First-principles data

r²SCAN run on La10Ga3Te3 (P-62m) finished: net magnetic moment = 0.21 μB/atom
r²SCAN run on TiNi2B4 (Immm) finished: net magnetic moment = 0.00 μB/atom
HSE06+D3 run on BaAgCdGaPo4 (I-4) finished: net magnetic moment = 0.00 μB/atom
r2SCAN+rVV10 run on C16H14Br2CuN2O4 (C2/c) finished: net magnetic moment = 0.03 μB/atom
r2SCAN+rVV10 run on CdS2 (P-421m) finished: net magnetic moment = 0.00 μB/atom
HSE06+D3(BJ) run on Re3S3Se2Te (P3m1) finished: net magnetic moment = 0.32 μB/atom
r2SCAN+U run on PdPuO4 (P2_1/c) finished: net magnetic moment = 0.00 μB/atom
r²SCAN run on Ag2MgSiSe4 (I-42m) finished: net magnetic moment = 0.00 μB/atom
r²SCAN run on Sr3Mn2Cu2P4 (P-3m1) finished: net magnetic moment = 0.00 μB/atom
r2SCAN+rVV10 run on InPS4 (I-4) finished: net magnetic moment = 0.00 μB/atom
r2SCAN+rVV10 run on TlCu2MnTe4 (I-42m) finished: net magnetic moment = 0.50 μB/atom
r²SCAN run on Zr3Mo5N3 (P4/mmm) finished: net magnetic moment = 0.00 μB/atom
r2SCAN+U run on Sr2FeAl3O8 (P2_1) (remark: the magnetic order is undecided) finished: net magnetic moment = 0.00 μB/atom
rev-vdW-DF2 run on PtMn (P4/mmm), -0.8% uniaxial strain parallel to [001] finished: net magnetic moment = 0.00 μB/atom
r²SCAN run on MgPdAu2 (P4/mmm) finished: net magnetic moment = 0.00 μB/atom
r2SCAN+U run on Li4CuMn3(PO4)4 (Pm) finished: net magnetic moment = 0.14 μB/atom